Ba6SbS2Cl3 (C2/m) by r²SCAN+rVV10 -> barium 5p occupation number per atom 5.9, occupied Ba 5p band center relative to the Fermi level -14.79 eV, antimony 5s occupation number per atom 1.8, occupied Sb 5s band center relative to the Fermi level -8.91 eV, antimony 5p occupation number per atom 5.0, occupied Sb 5p band center relative to the Fermi level -2.11 eV